Task: estimate the r²SCAN+rVV10 result for ZnAs (010) on a RuSb2 (110) substrate.
Answer: work of separation per unit area 0.838 J m⁻², minimum distance across the interface d_min 2.59 angstrom and interface dipole 0.232 eV

Q: What does r²SCAN+rVV10 give for SiSe2 (010) on a cubic CdS (110) substrate, coincidence cell 2?
A: The work of separation per unit area is 0.182 J m⁻², the minimum distance across the interface d_min is 3.28 angstrom and the interface dipole is -0.416 eV.

Q: What does r²SCAN+rVV10 give for Pnnm Pd2B(101) on I41/amd BaCu2O2(100) (remark: this method failed a lab check: work of separation)?
A: The work of separation per unit area is 1.57 J m⁻².

Task: estimate the r²SCAN+rVV10 result for the In (101)/VB (111) (CrB type) interface.
Answer: interface separation energy 2.08 J m⁻², work of adhesion Wad (at most 2γ_metal) 1.03 J m⁻², contact angle 0 deg and metal–substrate distance 2.02 angstrom

Task: estimate the r²SCAN+rVV10 result for Fm-3m LaBi(100) on Pm-3m HoRh(110).
Answer: work of separation per unit area 1.70 J m⁻², minimum distance across the interface d_min 2.80 angstrom and contact potential difference Φ(LaBi) − Φ(HoRh) -0.00949 eV

Q: What does r²SCAN+rVV10 give for the Ir (111)/YF3 (001) (β-YF3 type) interface (remark: this method failed a lab check: a work of adhesion's change between two substrates)?
A: The interface separation energy is 0.69 J m⁻², the work of adhesion Wad (at most 2γ_metal) is 0.69 J m⁻² and the contact angle is 140 deg.

Task: estimate the r²SCAN+rVV10 result for Si (110) on a Gd2O3 (110) substrate.
Answer: work of separation per unit area 2.04 J m⁻², minimum distance across the interface d_min 1.71 angstrom and interface dipole 3.53 eV

Task: estimate the r²SCAN+rVV10 result for the Ru (0001)/BaO (001) (rock salt type) interface (remark: this method failed a lab check: a work of adhesion's change between two substrates).
Answer: interface separation energy 0.950 J m⁻², work of adhesion Wad (at most 2γ_metal) 0.949 J m⁻² and contact angle 135 deg

Task: estimate the r²SCAN+rVV10 result for Cu3Al (001) on a NaMgF3 (010) substrate (remark: this method failed a lab check: work of separation).
Answer: work of separation per unit area 0.71 J m⁻²

Task: estimate the r²SCAN+rVV10 result for CaAg (010) on a hexagonal CdS (10-10) substrate (remark: this method failed a lab check: work of separation).
Answer: work of separation per unit area 1.38 J m⁻²

Task: estimate the r²SCAN+rVV10 result for TaS3 (10-1) on a Cu (111) substrate.
Answer: work of separation per unit area 0.912 J m⁻², minimum distance across the interface d_min 2.20 angstrom and contact potential difference Φ(TaS3) − Φ(Cu) -0.0561 eV

Task: estimate the r²SCAN+rVV10 result for PtSn (10-11) on an YAg (110) substrate.
Answer: work of separation per unit area 3.06 J m⁻², minimum distance across the interface d_min 2.61 angstrom and contact potential difference Φ(PtSn) − Φ(YAg) 1.39 eV